DFT results

Formula, Space group, Theory, Result
L12 PdAu3, -, r²SCAN+rVV10, unit cell volume (4 atoms) 66.69 Å³
RbKPdBr4, Pmmm, LDA, unit cell volume (Z = 1) 220.9 Å³
Mn2STe, "Pm, #6", PBE, cell volume V 101.3 Å³; number of atoms in the cell 4
Ce2FePt3Si4, "P-4m2, #115", r2SCAN, unit cell volume (Z = 1) 175.2 Å³; volume per atom 17.52 Å³